{"formula": "Sr4PdAu2", "sg": "Cm", "xc": "DFT-r2SCAN", "Sr 4d partial density of states at the Fermi level per eV per Sr atom": 0.58, "Pd 4d partial density of states at the Fermi level per eV per Pd atom": 0.078, "Au 5d partial density of states at the Fermi level per eV per Au atom": 0.033}
{"formula": "Li3MgPd4Zn4", "sg": "Cm", "xc": "r2SCAN+D3(BJ)-ATM+SOC", "volume [Å³ per atom]": 13.8}
{"formula": "ZrMnGe", "sg": "P-62m", "xc": "DFT-PBEsol", "volume [Å³ per atom]": 16.0}
{"formula": "BaCu2O3", "sg": "Cmmm", "case": "calculated at 300 K", "xc": "DFT-r2SCAN", "lattice thermal conductivity [W/(m K)]": 6.6, "monoisotopic lattice thermal conductivity [W/(m K)]": 6.6, "lattice thermal conductivity of a polycrystal with 100 nm grains [W/(m K)]": 4.5, "lattice thermal diffusivity [mm²/s]": 2.8, "CV per unit volume [MJ/(m³ K)]": 2.35, "heat-capacity-weighted relative anharmonic linewidth (% of phonon frequency)": 2.6}
{"formula": "La2Pd5Ge2", "sg": "P4/mmm", "xc": "DFT-r2SCAN", "remark": "metallic, and in good metals electrons carry most of the heat", "ratio of bulk modulus to shear modulus": 3.11, "vl [km/s]": 4.16, "shear sound velocity [km/s]": 1.98, "average sound velocity [km/s]": 2.22, "Debye temp. [K]": 247, "theoretical minimum κL [W/(m K)]": 0.63}
{"formula": "Rb3LiPu2S6", "sg": "C2/m", "xc": "r2SCAN+rVV10", "effective mass of electrons [m0]": 15.00}
{"formula": "NiAu2Sn4", "sg": "C2/m", "xc": "DFT-PBEsol", "ΔHf [eV atom⁻¹]": -0.24}
{"formula": "CuRhAsO6", "sg": "P-31c", "case": "calculated at 600 K", "xc": "DFT-r2SCAN", "lattice thermal conductivity [W/(m K)]": 3.9, "monoisotopic lattice thermal conductivity [W/(m K)]": 3.9, "lattice thermal conductivity of a polycrystal with 100 nm grains [W/(m K)]": 3.5, "lattice thermal diffusivity [mm²/s]": 1.0, "CV per unit volume [MJ/(m³ K)]": 3.80, "heat-capacity-weighted relative anharmonic linewidth (% of phonon frequency)": 4.4}
{"formula": "Sr2Pt5Cu5", "sg": "Cmmm", "xc": "DFT-r2SCAN", "mass density [g/cm³]": 11.81, "decomposition energy (negative if stable) [meV atom⁻¹]": 108, "cohesive energy per atom [eV atom⁻¹]": 4.72, "electronic density of states at the Fermi level N(EF) [per eV per atom]": 0.47}
{"formula": "Cs2GeSe3", "sg": "C2/m", "xc": "r2SCAN+rVV10", "electron DOS mass mde [m0]": 1.8, "NC (300 K) [cm⁻³]": 6.2e+19, "splitting between the lowest and second-lowest conduction bands [eV]": 0.38, "effective mass of a hole (m*h) [m0]": 2.1, "hole DOS effective mass [m0]": 2.2, "Nv at room temperature [cm⁻³]": 8e+19}
{"formula": "La5Pd2Ge", "sg": "I4/mcm", "xc": "DFT-r2SCAN", "Vzz at the Pd nucleus [×10²¹ V/m²]": -6.25, "quadrupole asymmetry parameter for palladium": 0.09, "Pd quadrupolar coupling constant CQ (absolute value) [MHz]": 99.8, "highest NQR transition frequency for Pd [MHz]": 29.9, "Vzz at the Ge nucleus [×10²¹ V/m²]": -3.00, "quadrupole asymmetry parameter for germanium": 0.00}
{"formula": "SrCa2As2", "sg": "P-3m1", "case": "(0001) biaxial strain, ε = -2.4%", "xc": "DFT-r2SCAN", "volume [Å³ per atom]": 29.9}
{"formula": "InGaB2N4", "sg": "I-42m", "case": "+1.6% biaxial strain in the (110) plane", "xc": "DFT-r2SCAN", "lowest optical-branch frequency at the BZ center (negative for an imaginary mode) [cm-1]": 203.5, "κl,avg (300 K) [W/(m K)]": 17.15, "isotopically pure lattice thermal conductivity κ_pure at room temperature, averaged over x, y and z [W/(m K)]": 17.29}
{"formula": "Ca2Mn2O5", "sg": "Pbam", "xc": "r2SCAN+U", "largest on-site spin moment (sphere-integrated) [μ_B]": 3.15, "energy change from the most favourable altermagnetic order to the most favourable competing order [meV per magnetic atom]": -96}
{"formula": "SrUSn2S6", "sg": "R3", "xc": "r2SCAN+rVV10 shifted to the HSE06 gap", "calculated absorption threshold measured from the band-gap energy [eV]": 0.20, "direct absorption onset at α = 10 μm⁻¹ [eV]": 1.80, "α at 589 nm (direct transitions only) [per μm]": 35, "ideal solar cell efficiency for a 0.5 μm thick absorber with direct absorption only [%]": 26.5}
{"formula": "SnS2/phosphorene vdW heterojunction", "xc": "r2SCAN+rVV10", "remark": "unreliable, as it has next to no gap", "interlayer adhesion energy [meV/Å²]": 15.6, "interlayer distance [angstrom]": 3.40, "interface dipole [eV]": 0.113}
{"formula": "Fe4AlGe", "sg": "C2/m", "xc": "r2SCAN + spin-orbit coupling", "magnetic anisotropy constant K [MJ/m³]": 0.065, "magneto-crystalline anisotropy energy E_MCA [meV per magnetic atom]": 0.0076, "magnetic anisotropy field HK [T]": 0.10, "magnetic hardness parameter κ": 0.18, "theoretical maximum energy product [kJ/m³]": 122, "spin-only saturation magnetization μ₀M_s [T]": 1.57}
{"formula": "SrCuZn6", "sg": "P4/mmm", "xc": "DFT-r2SCAN", "ρ × λ (worst axis) [×10⁻¹⁶ Ω m²]": 14.9}
{"formula": "Zr2PdGa2", "sg": "P4/mbm", "xc": "DFT-r2SCAN", "ΔHf [eV atom⁻¹]": -0.77}
{"formula": "Ga6Se5S", "sg": "P3m1", "case": "pressure: 3 GPa", "xc": "rVV10", "remark": "without LO-TO splitting", "highest Γ-point phonon frequency [cm-1]": 320}
{"formula": "Tl2SeCl6", "sg": "Fm-3m", "xc": "r2SCAN+rVV10", "E above hull [meV atom⁻¹]": 0.0, "cohesive energy per atom [eV atom⁻¹]": 2.58, "mass density [g/cm³]": 4.97, "formation energy with SOC [eV atom⁻¹]": -0.842}
{"formula": "Ni3AgSn3", "sg": "Cm", "xc": "PET-OMat-S (machine-learned potential)", "remark": "without LO-TO splitting", "highest Γ-point phonon frequency [cm-1]": 237}
{"formula": "diamond-cubic Ge", "case": "substitutional yttrium, in the growth limit that most favours this defect", "xc": "r2SCAN with HSE06 band edges", "defect formation energy ΔHD,q (q = -1, EF = EV) [eV]": 3.50}
{"formula": "Ca2MnSbO6", "sg": "C2/m", "case": "sheared by +1.2% between the [001] and [010] axes", "xc": "r2SCAN+rVV10", "remark": "not the ground state", "directional harmonic mean hole mass ⟨1/mh*⟩⁻¹ [m0]": 1.405, "maximum spin magnetic moment on a single atom [μ_B]": 3.416, "strain energy [meV atom⁻¹]": 0.425, "τ_shear [GPa]": 0.970}